DFT results

Compound & Space group & Case & measured & Method & Remark & Result \\
\hline
PbZn$_{5}$P$_{2}$Br$_{6}$ & Pm, No. 6 & - & - & HSE06 with spin-orbit coupling & - & share of the conduction edge's spins on one axis in HSE06 66 %; spin splitting at the conduction edge in HSE06 102 meV; Rashba coefficient of the conduction edge in HSE06 0.57 eV Å; overall share of the conduction edge's spins on one axis in HSE06 54 % \\
LiOH·2H2O & P4mm & - & - & r2SCAN+rVV10 & - & volume 8.1 Å³/atom \\
Mn$_{2}$FeIrSi & P2$_{1}$, No. 4 & - & - & r2SCAN & - & largest atomic moment 3.71 μB; magnetisation 1.11 T; size of the spin polarisation at Fermi level 4 %; lead of parallel spins over the best other order -36 meV per magnetic atom \\
2H-TaS$_{2}$ & - & 2D sheet, 1 layer & - & PBE+D3(BJ) & - & cleavage energy 0.52 J/m2 \\
ThSn & Fm-3m & - & - & r2SCAN & - & volume 33.1 Å³/atom \\
Li$_{7}$Au$_{2}$As$_{3}$ & P3m1, No. 156 & no spin & - & r2SCAN & - & energy of formation -0.64 eV/atom \\
YTh3 & P-6m2 & - & - & PBEsol & - & density 10.68 g/cm³; states at Fermi level 1.28 per eV per atom \\
InGaS$_{2}$ & P$\bar{3}$m1, No. 164 & 2D sheet, 3 layers & - & PBE+D3(BJ) & - & cleavage energy 0.29 J/m2 \\
Ag2MnCl4 & Cmmm & - & - & r2SCAN+U+rVV10 & the magnetic order is undecided & net moment 0.00 μB/atom \\
InAlN$_{2}$ & R$\bar{3}$m, No. 166 & - & - & PBE & - & volume 10.8 Å³/atom \\
B2 YZn & - & - & - & r2SCAN & - & density of states within about 0.2 eV of the Fermi level 0.897 states/eV per atom; mean Fermi velocity 3.898 10⁵ m/s \\
Ge$_{2}$SiC & P$\bar{4}$m2, No. 115 & -3% biaxial strain in the (001) plane & - & PBE & - & volume 16.2 Å³/atom \\
NaTlO & C2/m & - & - & G0W0@r2SCAN (with r2SCAN's spin-orbit coupling added) & - & theoretical least direct gap by G0W0 with spin-orbit coupling 2.26 eV; theoretical excess of the least direct gap over the band gap by G0W0 with spin-orbit coupling 0.56 eV \\
Li$_{2}$TcO$_{3}$ & C2/m, No. 12 & - & - & r2SCAN & - & largest atomic moment 1.29 μB; magnetisation 0.00 T \\
LuMn$_{2}$Al & I4/mmm, No. 139 & - & - & r2SCAN & - & net moment 0.00 μB/atom \\
MgHgS2 & P-4m2 & +2% biaxial strain in the (001) plane & - & PET-OMat-S (machine-learned potential) & - & energy relative to the unstrained cell 2.568 meV/atom; mean in-plane stress, positive in tension 0.824 GPa \\
Si$_{2}$O(SO$_{4}$)$_{3}$ & P6$_{3}$22, No. 182 & - & - & r2SCAN & - & theoretical least direct gap 6.48 eV \\
hexagonal ZnS & - & -3% uniaxial strain along [0001], other dimensions held & - & PET-OMat-S (machine-learned potential) & - & energy relative to the unstrained cell 8.295 meV/atom; uniaxial stress, positive in tension -4.362 GPa \\
TlReO4 & P-1 & - & TlReO4 (phase not stated): bulk modulus 26 GPa & r2SCAN+rVV10 & - & bulk modulus 25 GPa \\
LiH & P6$_{3}$/mmc, No. 194 & - & - & r2SCAN & - & energy above competing phases 23 meV/atom \\
Na$_{2}$S & P6$_{3}$mc, No. 186 & - & - & r2SCAN+rVV10 & - & lowest optical vibration at Γ 93 cm⁻¹; highest vibration at Γ, with the longitudinal shift 320 cm⁻¹; mean frequency of the polar vibrations 151 cm⁻¹ \\
InAlCdO4 & R3m & - & - & SevenNet-l3i5 (machine-learned potential) & - & shear modulus (Hill average) 39.39 GPa; Young's modulus (Hill average) 108.7 GPa; elastic constant C11 202.6 GPa; elastic constant C12 111.0 GPa; elastic constant C13 117.1 GPa; elastic constant C33 276.7 GPa \\
PdNiSn$_{2}$ & P$\bar{3}$m1, No. 164 & - & - & PBEsol & - & lowest optical phonon at the zone centre (negative if imaginary) 135.3 cm⁻¹; resistivity from phonons at 300 K (in the basal plane) 6.354 μΩ cm; resistivity from phonons at 300 K (along c) 18.96 μΩ cm; electron-phonon coupling constant λ 0.341; electrons' mean free path at 300 K 11.96 nm \\
Na$_{4}$CrSeCl$_{3}$ & P4/nmm, No. 129 & - & - & r2SCAN & - & density 2.79 g/cm³; energy above competing phases 71 meV/atom; cohesive energy 3.21 eV/atom \\
LiCuO$_{2}$ & C2/m, No. 12 & - & - & DD-r2SCANH with spin-orbit coupling & - & theoretical band gap 2.34 eV \\
AgCu$_{2}$In & P$\bar{6}$m2, No. 187 & - & - & PBEsol & - & volume 17.3 Å³/atom \\
TiWAl$_{6}$ & Cmmm, No. 65 & - & - & PBEsol & doubtful & phonon-limited resistivity at 300 K 43.3 μΩ cm \\
pyrite-type RuS$_{2}$ & - & - & - & PET-OMAD-S (machine-learned potential) & - & shear modulus (Hill average) 119.5 GPa; Young's modulus (Hill average) 291.3 GPa; elastic constant C11 397.2 GPa; elastic constant C12 60.16 GPa; elastic constant C44 94.67 GPa; Poisson's ratio (Hill average) 0.219 \\
PtICl & P$\bar{1}$, No. 2 & - & - & r2SCAN+rVV10 & - & density 7.10 g/cm³; cohesive energy 3.30 eV/atom \\
K$_{2}$Te$_{3}$ & Immm, No. 71 & - & - & r2SCAN+rVV10 & - & density 4.25 g/cm³; energy above competing phases 6 meV/atom; cohesive energy 2.72 eV/atom \\
NaCl-type CaTe & - & -3% biaxial strain in the (111) plane & unstrained CaTe (B1, Fm-3m): density 4.33 g/cm³; unstrained CaTe (rocksalt, Fm-3m): a = 6.345 Å & PBEsol & - & lattice constant a 6.222 Å; density 4.633 g/cm³; mean distance to the nearest neighbour 3.111 Å; shortest distance from Te to its first shell of neighbours 3.111 Å; longest distance from Te to its first shell of neighbours 3.111 Å; strain normal to the (111) plane 2.573 % \\
BaAg2SiSe4 & I-42m & - & band gap 1.83 eV (tetragonal) & HSE06 & - & theoretical band gap 1.24 eV \\